Calculations on CaZn$_{2}$Sb$_{2}$ (P-3m1) with PET-OMat-S (machine-learned potential) yield a unit cell volume of 130.9 Å³ and a number of formula units Z of 1.